## Hf1 Mo5 (Cmmm, orthorhombic)
DFT (PBEsol) results
remark: without LO-TO splitting
highest zone-center phonon frequency: 265 cm⁻¹